First-principles data

zircon-type ScVO4 (space group I41/amd)
functional: DFT-HSE06
shear modulus (Hill average): 47.43 GPa
Young's modulus (Hill average): 129.8 GPa
elastic constant C11: 272.9 GPa
elastic constant C12: 84.39 GPa
elastic constant C13: 112.3 GPa
elastic constant C33: 320.6 GPa

Ba2Te2Se3S (space group Fmm2)
functional: PET-OMAD-S (machine-learned potential)
shear modulus (Hill average): 17.97 GPa
Young's modulus (Hill average): 46.59 GPa
highest zone-centre vibration of the computed cell: 169.9 cm⁻¹
Poisson's ratio (Hill average): 0.296
longitudinal speed of sound in a polycrystal: 3.323 km/s
transverse speed of sound in a polycrystal: 1.788 km/s

GaSbSSe3 (space group P1, No. 1)
functional: PET-OMAD-S (machine-learned potential)
shear modulus (Hill average): 8.89 GPa
Young's modulus (Hill average): 22.00 GPa
Poisson's ratio (Hill average): 0.238
longitudinal speed of sound in a polycrystal: 2.349 km/s
transverse speed of sound in a polycrystal: 1.377 km/s
elastic Debye temperature: 151.1 K

YHg (space group Pm-3m, No. 221)
functional: PET-OMAD-S (machine-learned potential)
shear modulus (Hill average): 26.66 GPa
Young's modulus (Hill average): 70.63 GPa
elastic constant C11: 90.44 GPa
elastic constant C12: 55.45 GPa
elastic constant C44: 35.36 GPa
Poisson's ratio (Hill average): 0.325

InAl5P4Bi2 (space group P3m1)
functional: PET-MAD-S 1.6 (machine-learned potential)
shear modulus (Hill average): 27.21 GPa
Young's modulus (Hill average): 71.33 GPa
elastic constant C11: 98.49 GPa
elastic constant C12: 41.42 GPa
elastic constant C13: 41.63 GPa
elastic constant C33: 121.3 GPa

CuMnSc2C (space group P4/mmm, No. 123)
functional: PET-OMat-S (machine-learned potential)
remark: not the ground state
shear modulus (Hill average): 67.82 GPa
Young's modulus (Hill average): 168.2 GPa
elastic constant C11: 238.5 GPa
elastic constant C12: 31.39 GPa
elastic constant C13: 32.88 GPa
elastic constant C33: 305.7 GPa

Au2K2Se3S (space group Amm2, No. 38)
functional: PET-OMat-S (machine-learned potential)
shear modulus (Hill average): 8.55 GPa
Young's modulus (Hill average): 22.60 GPa
Poisson's ratio (Hill average): 0.322
longitudinal speed of sound in a polycrystal: 2.451 km/s
transverse speed of sound in a polycrystal: 1.256 km/s
elastic Debye temperature: 137.3 K

AlTaZrC (space group P-6m2, No. 187)
functional: PET-MAD-S 1.6 (machine-learned potential)
shear modulus (Hill average): 98.83 GPa
Young's modulus (Hill average): 239.1 GPa
energy relative to the P63mc structure: 8.01 meV/atom
Poisson's ratio (Hill average): 0.210
longitudinal speed of sound in a polycrystal: 5.717 km/s
transverse speed of sound in a polycrystal: 3.465 km/s

AlCdPd2Sr (space group I-4m2, No. 119), on the lattice of SrPd2GaAl
functional: PET-OMat-S (machine-learned potential)
shear modulus (Hill average): 17.34 GPa
Young's modulus (Hill average): 48.93 GPa
elastic constant C11: 101.8 GPa
elastic constant C12: 76.25 GPa
elastic constant C13: 91.91 GPa
elastic constant C33: 132.2 GPa

ZnLi2GeS2Se2 (space group C2, No. 5)
functional: DFT-PBEsol
shear modulus (Hill average): 18.18 GPa
Young's modulus (Hill average): 47.95 GPa
Poisson's ratio (Hill average): 0.319
longitudinal speed of sound in a polycrystal: 4.291 km/s
transverse speed of sound in a polycrystal: 2.212 km/s

AgMo4 (space group I4/m, No. 87)
functional: PET-OMat-S (machine-learned potential)
shear modulus (Hill average): 65.09 GPa
Young's modulus (Hill average): 176.2 GPa
elastic constant C11: 275.8 GPa
elastic constant C12: 141.4 GPa
elastic constant C13: 162.8 GPa
elastic constant C33: 326.6 GPa

Ir2Ru (space group Immm)
functional: PET-OMAD-S (machine-learned potential)
shear modulus (Hill average): 258.0 GPa
Young's modulus (Hill average): 626.1 GPa
Poisson's ratio (Hill average): 0.213
longitudinal speed of sound in a polycrystal: 6.032 km/s
transverse speed of sound in a polycrystal: 3.641 km/s
elastic Debye temperature: 499.6 K